First-principles data

r2SCAN+U predicts that BiCu2O2(PO4) (Pnma) has a P 3p PDOS per atom integrated over occupied states of 1.1, an occupied P 3p band centre relative to the VBM of -5.52 eV, an O 2p PDOS per atom integrated over occupied states of 5.1 and an occupied O 2p band centre relative to the VBM of -3.18 eV.

r2SCAN+rVV10 gives Bi16Te3 (R-3m) a Bi 6s PDOS per atom integrated over occupied states of 1.9, a band center ε_6s − EF of occupied Bi states of -10.94 eV, a Bi 6p PDOS per atom integrated over occupied states of 3.0, a band center ε_6p − EF of occupied Bi states of -2.76 eV, a Te 5s PDOS per atom integrated over occupied states of 1.9 and a band center ε_5s − EF of occupied Te states of -11.58 eV.

r²SCAN gives Ca3Ni2Si4 (C2/m) a Ni 3d PDOS per atom integrated over occupied states of 9.0, a band center ε_3d − EF of occupied Ni states of -2.34 eV, a Si 3p PDOS per atom integrated over occupied states of 3.4 and a band center ε_3p − EF of occupied Si states of -3.12 eV.

r²SCAN predicts that YPdSn2 (P4/nmm) has an Y 4d PDOS per atom integrated over occupied states of 2.0, a band center ε_4d − EF of occupied Y states of -2.63 eV, a Pd 4d PDOS per atom integrated over occupied states of 9.3, a band center ε_4d − EF of occupied Pd states of -3.70 eV, a Sn 5s PDOS per atom integrated over occupied states of 1.4 and a band center ε_5s − EF of occupied Sn states of -7.65 eV.

r²SCAN gives Sc5IrAu4 (P4/mmm) a Sc 3d PDOS per atom integrated over occupied states of 1.8, a band center ε_3d − EF of occupied Sc states of -2.62 eV, an Ir 5d PDOS per atom integrated over occupied states of 8.2, a band center ε_5d − EF of occupied Ir states of -3.08 eV, an Au 5d PDOS per atom integrated over occupied states of 9.6 and a band center ε_5d − EF of occupied Au states of -5.22 eV.

r²SCAN predicts that ZrMnAu6 (C2/m) has a Zr 4d PDOS per atom integrated over occupied states of 3.1, a band center ε_4d − EF of occupied Zr states of -3.09 eV, a Mn 3d PDOS per atom integrated over occupied states of 5.4, a band center ε_3d − EF of occupied Mn states of -3.64 eV, an Au 5d PDOS per atom integrated over occupied states of 9.7 and a band center ε_5d − EF of occupied Au states of -4.87 eV.

r²SCAN gives NbRh5Ga4 (P4/mmm) a Nb 4d PDOS per atom integrated over occupied states of 4.1, a band center ε_4d − EF of occupied Nb states of -2.42 eV, a Rh 4d PDOS per atom integrated over occupied states of 8.4, a band center ε_4d − EF of occupied Rh states of -3.11 eV, a Ga 4s PDOS per atom integrated over occupied states of 1.0 and a band center ε_4s − EF of occupied Ga states of -8.19 eV.

r²SCAN gives Hf2FeAg (P4/mmm) a Hf 5d PDOS per atom integrated over occupied states of 3.1, a band center ε_5d − EF of occupied Hf states of -2.26 eV, a Fe 3d PDOS per atom integrated over occupied states of 6.9, a band center ε_3d − EF of occupied Fe states of -1.94 eV, an Ag 4d PDOS per atom integrated over occupied states of 9.7 and a band center ε_4d − EF of occupied Ag states of -5.51 eV.

r2SCAN+rVV10 gives CuAuAl2Te4 (I-4) a Cu 3d PDOS per atom integrated over occupied states of 9.8, an occupied Cu 3d band centre relative to the VBM of -2.09 eV, an Au 5d PDOS per atom integrated over occupied states of 9.8, an occupied Au 5d band centre relative to the VBM of -3.77 eV, an Al 3p PDOS per atom integrated over occupied states of 1.8 and a Te 5s PDOS per atom integrated over occupied states of 1.7.

r²SCAN gives Sr3In2Ge (Cmcm) an In 5s PDOS per atom integrated over occupied states of 1.5, a band center ε_5s − EF of occupied In states of -5.07 eV, an In 5p PDOS per atom integrated over occupied states of 2.8, a band center ε_5p − EF of occupied In states of -1.35 eV, a Ge 4s PDOS per atom integrated over occupied states of 1.6 and a band center ε_4s − EF of occupied Ge states of -7.82 eV.

r²SCAN predicts that V12GaGe3 (Pmmm) has a Ge 4s PDOS per atom integrated over occupied states of 1.3, a band center ε_4s − EF of occupied Ge states of -9.63 eV, a Ge 4p PDOS per atom integrated over occupied states of 3.3 and a band center ε_4p − EF of occupied Ge states of -3.64 eV.

r²SCAN gives Ca2LaPt (Pnma) a La 5d PDOS per atom integrated over occupied states of 2.5, a band center ε_5d − EF of occupied La states of -1.56 eV, a La 4f PDOS per atom integrated over occupied states of 0.1, a band center ε_4f − EF of occupied La states of -2.39 eV, a Pt 5d PDOS per atom integrated over occupied states of 9.2 and a band center ε_5d − EF of occupied Pt states of -3.43 eV.

r²SCAN predicts that Pd5Pt6Sb (Immm) has a Pd 4d PDOS per atom integrated over occupied states of 9.3, a band center ε_4d − EF of occupied Pd states of -2.76 eV, a Pt 5d PDOS per atom integrated over occupied states of 9.0, a band center ε_5d − EF of occupied Pt states of -3.10 eV, a Sb 5s PDOS per atom integrated over occupied states of 1.5 and a band center ε_5s − EF of occupied Sb states of -10.66 eV.

r2SCAN+U predicts that Cs2NpF8 (I4/mmm) has a F 2p PDOS per atom integrated over occupied states of 5.4 and an occupied F 2p band centre relative to the VBM of -2.23 eV.

r²SCAN gives VRh3In2 (P4/mmm) a V 3d PDOS per atom integrated over occupied states of 3.7, a band center ε_3d − EF of occupied V states of -2.36 eV, a Rh 4d PDOS per atom integrated over occupied states of 8.4, a band center ε_4d − EF of occupied Rh states of -2.74 eV, an In 5s PDOS per atom integrated over occupied states of 1.0 and a band center ε_5s − EF of occupied In states of -6.90 eV.

r2SCAN+U predicts that pyrochlore Y2V2O7 has an Y 4d PDOS per atom integrated over occupied states of 1.1, an occupied Y 4d band centre relative to the VBM of -4.20 eV, a V 3d PDOS per atom integrated over occupied states of 2.9, an occupied V 3d band centre relative to the VBM of -3.44 eV, an O 2p PDOS per atom integrated over occupied states of 4.9 and an occupied O 2p band centre relative to the VBM of -3.55 eV.